First-principles data

crystal  symmetry  theory  unscreened intraband plasma energy [eV]  minimum unscreened ħω_p over polarizations [eV]  LSPR quality factor −ε′/ε″ (λ = 633 nm)  solar absorptance at zero transmittance [%]  T_lum (film thickness 10 nm) [%]  hyperbolic window width [eV]
tetragonal Pd5Au2Zn  No. 139  r²SCAN  5.45  4.97  0.67  32  30  0.00